Computed values

Within PET-OMat-S (machine-learned potential), NaLi2SbBr6 (R-3) is found to have a unit cell volume (hexagonal axes, 30 atoms) of 899.1 Å³.